DFT results

Calculations on interstitial H in Ag2AlBS4 in I-4 (in the growth that favours it most) with r²SCAN with HSE06 band edges yield a ΔE_f(q = +1) with the Fermi energy at the VBM of 0.39 eV, a ΔE_f(q = 0) with the Fermi energy at the VBM of 2.48 eV and a ΔE_f(q = -1) with the Fermi energy at the VBM of 3.29 eV.
Calculations on Sr3Sn2As4 in C2/c with r²SCAN+rVV10 yield an energy above the convex hull of 30 meV/atom, a cohesive energy per atom of 3.74 eV/atom, a density of 4.93 g cm⁻³ and a ΔH_f (incl. SOC) of -0.957 eV/atom.
Calculations on NaCo2S4 in P2/m (double counting: fixed, bands: pbesol, kelvin: 600) with PBEsol+DMFT at 600 K with a fixed double counting, paramagnetic yield an energy gap from paramagnetic DMFT of 0.0 eV, a DMFT quasiparticle mass enhancement m*/m_b of 1.19, a Sommerfeld parameter γ per f.u. in dynamical mean-field theory (DMFT) of 14.5 mJ/(mol K²), a maximum persistent local moment μ_loc (one Cartesian component, paramagnetic DMFT) of 0.21 μB and a largest instantaneous local magnetic moment along one axis from DMFT of 1.32 μB.
With r2SCAN meta-GGA, we obtain for MgAl3Ge3 in R-3 a partial DOS of Al 3p states at E_F per eV and Al atom of 0.089, a partial DOS of Ge 4s states at E_F per eV and Ge atom of 0.018 and a partial DOS of Ge 4p states at E_F per eV and Ge atom of 0.46.
Calculations on Sc3AlN4 in I4/mmm (pressurized to 10 GPa) with r2SCAN meta-GGA yield a lowest Γ-point phonon frequency excluding acoustic modes (imaginary reported as negative) of 112.3 cm-1.
With r2SCAN meta-GGA, we obtain for La2Ti3O9 in P6_3/m an E_f of -3.44 eV/atom.
With r2SCAN meta-GGA, we obtain for MgPtAu3ScO6 in P6_322 an E_f of -1.52 eV/atom.
With HISS+SOC, we obtain for Be3Hg2Se3Te2 in Cm an electron effective mass m* of 0.19 mₑ.
Calculations on Fe5Co3 in Im-3m with r2SCAN meta-GGA yield a square root of the per-axis mean-square displacement (MSD) of Fe at 0 K of 0.037 Å and a square root of the per-axis mean-square displacement (MSD) of Co at 0 K of 0.037 Å.
With HSE06+BSE, we obtain for TaNO2F6 in C2/m (at 1 GPa) a binding energy of the lowest Q = 0 exciton of 3.293 eV, a lowest optically allowed excitonic transition energy of 4.207 eV and a refractive index at 589 nm including excitonic effects of 1.579.
With r²SCAN+rVV10, we obtain for ScPSe3 in R-3 a per-atom electron population of the occupied Sc(3d) states of 1.7, a scandium 3d band centre (filled states only, Fermi level at zero) of -3.42 eV, a per-atom electron population of the occupied P(3p) states of 3.0, a per-atom electron population of the occupied Se(4p) states of 4.5 and a selenium 4p band centre (filled states only, Fermi level at zero) of -4.15 eV.
With PET-MAD-S 1.6 (machine-learned potential), we obtain for tetragonal YNbO4 in I41/a (+2% biaxial strain in the (001) plane, other dimensions held) a ΔE vs. the undeformed cell of 10.62 meV/atom and a mean in-plane normal stress in the tension-positive convention of 6.524 GPa.
With MACE-MPA-0 (machine-learned potential), we obtain for RbLuTe2 in P6_3/mmc (remark: without LO-TO splitting) a top zone-centre optical mode of 138 cm-1.
Calculations on CaCr6S8 in R-3 with r2SCAN meta-GGA yield a K/G of 1.85, a longitudinal elastic wave velocity (v_l) of 5.18 km/s, a shear wave velocity of 2.90 km/s, a mean acoustic wave velocity of 3.23 km/s, a Debye temperature of 365 K and a lower limit of lattice thermal conductivity of 0.88 W/(m K).
With HSE06 + spin-orbit coupling, we obtain for mobile electrons in Ag2MgGeTe4 in I-42m a maximum power factor per unit relaxation time (PF/τ) for Seebeck magnitudes ≥ 100 μV/K at 300 K of 4.6 ×10¹⁰ W/(m K² s).
With r2SCAN meta-GGA, we obtain for B6O in Cmcm a K/G of 1.06, a longitudinal elastic wave velocity (v_l) of 14.2 km/s, a shear wave velocity of 9.19 km/s, a mean acoustic wave velocity of 10.1 km/s, a Debye temperature of 1548 K and a lower limit of lattice thermal conductivity of 4.8 W/(m K).
Calculations on C30H28Cl2N4O2Pt in P-1 with r²SCAN+rVV10 yield an energy above the convex hull of 260 meV/atom, a cohesive energy per atom of 4.99 eV/atom, a density of 1.88 g cm⁻³ and a ΔH_f (incl. SOC) of -0.054 eV/atom.
Calculations on Zn2Pt3O8 in C2/m with r²SCAN + spin-orbit coupling yield an intrinsic Seebeck coefficient along the direction of highest electrical conductivity at 900 K of -699 uV/K, an intrinsic thermopower along the second most conductive direction at 900 K of -190 uV/K and a thermoelectric power of the undoped crystal along its least conducting principal axis at 900 K of -212 uV/K.
Calculations on the (110) surface of TaCr2 in Fd-3m (ending in Cr over TaCr) with r2SCAN meta-GGA yield a workfunction of 4.18 eV.
Calculations on SrPtSb-type BaPtAs with r²SCAN+rVV10 yield a density of electronic states at ε_F of 0.55 per eV per atom.
Calculations on a native oxygen interstitial (O_i) in wollastonite (CaSiO3) in P-1 (at the chemical potential limit most favorable to the defect) with r²SCAN with HSE06 band edges yield a formation energy with the Fermi level at midgap of 2.28 eV.
With HSE06 hybrid DFT, we obtain for Cs3AuI2 in I4/mmm an E_f of -1.26 eV/atom.
With r2SCAN meta-GGA, we obtain for the (11-21) surface of NbGeH in P-6m2 a surface energy σ of 1.99 J m-2.
With GGA-PBEsol, we obtain for AlGa6As7 in R3m a calculated band gap of 0.54 eV.
Calculations on GdSnO in P4/nmm with GGA-PBEsol yield a DOS near E_F (about ±0.2 eV) of 0.220 states/eV per atom, a DOS spin polarization near E_F of 1.94 %, a G_VRH of 31.65 GPa, a Hill Young's modulus E_H of 83.12 GPa, an elastic constant C11 of 114.5 GPa and an elastic constant C12 of 65.09 GPa.
With r²SCAN+rVV10, we obtain for In4SbS3 in I4/mmm a cell volume per atom of 23.4 Å^3/atom.
Calculations on Y3AlTe6 in Cmc2_1 with r²SCAN+rVV10 shifted to the HSE06 gap yield a calculated absorption threshold measured from the band-gap energy of 0.25 eV, a direct absorption onset at α = 10 μm⁻¹ of 2.67 eV, an α_direct at λ = 589 nm of 4.7 per μm and a theoretical maximum power conversion efficiency of a 0.5 μm thick solar cell from direct absorption of 21.8 %.
Calculations on bcc K(110)/tetragonal ZrH2(101) with r²SCAN+rVV10 yield a work of separation of 0.66 J m-2, a closest atomic contact across the interface of 2.67 Å and a work function difference (K minus ZrH2) of -1.39 eV.
Calculations on NaCaAs in F-43m with r2SCAN meta-GGA yield a cell parameter a of 6.918 Å, a density of 2.769 g cm⁻³, an average nearest-neighbor distance of 2.995 Å and an As–neighbour distance averaged over the 8 closest atoms of 2.995 Å.
With PET-OMAD-S (machine-learned potential), we obtain for Ca2PdZn2 in C2/m a cell volume per atom of 21.2 Å^3/atom.
With linear response in r²SCAN, we obtain for Mo2Si in Fddd an electron-phonon coupling parameter λ_el-ph of 0.41.
Calculations on Pd5Te6 in C2/m with r²SCAN+rVV10 yield a cell volume per atom of 23.3 Å^3/atom.